Computed values

| Crystal | Space group | Method | Result |
|---|---|---|---|
| Cs2RbPaF8 | I-4m2 | r²SCAN | electrons per atom (filled shells, Cs 5p) 5.9; band centre from the valence band top (filled shells, Cs 5p) -4.24 eV; electrons per atom (filled shells, Rb 4p) 6.0; band centre from the valence band top (filled shells, Rb 4p) -6.84 eV; electrons per atom (filled shells, Pa 6d) 1.3; band centre from the valence band top (filled shells, Pa 6d) -2.34 eV |
| tetragonal CsO$_{7}$PaV$_{2}$ | P4/mmm | r²SCAN | electrons per atom (filled shells, Cs 5p) 5.9; band centre from the valence band top (filled shells, Cs 5p) -8.43 eV; electrons per atom (filled shells, Pa 6d) 1.4; band centre from the valence band top (filled shells, Pa 6d) -5.54 eV; electrons per atom (filled shells, Pa 5f) 1.4; band centre from the valence band top (filled shells, Pa 5f) -3.71 eV |
| cubic FeIrScZr | F$\bar{4}$3m | r²SCAN | electrons per atom (filled shells, Ir 5d) 8.0; band centre from the Fermi level (filled shells, Ir 5d) -3.24 eV |
| monoclinic AsCl$_{6}$Fr | C2/c | r2SCAN+rVV10 | electrons per atom (filled shells, As 4s) 1.4; band centre from the valence band top (filled shells, As 4s) -12.20 eV; electrons per atom (filled shells, As 4p) 2.4; electrons per atom (filled shells, Cl 3p) 5.3; band centre from the valence band top (filled shells, Cl 3p) -1.55 eV |